First-principles data

With r²SCAN+U, we obtain for β-LiVO(PO4) a conventional cell volume of 335.0 Å³ and a number of atoms in the cell of 32.